{"formula": "NaCrF6", "sg": "P-1", "xc": "r2SCAN+U", "calculated direct gap E_g^dir [eV]": 0.87}
{"formula": "TeO₃ (tellurium trioxide)", "sg": "P4₁2₁2", "xc": "r²SCAN", "calculated direct gap E_g^dir [eV]": 1.17}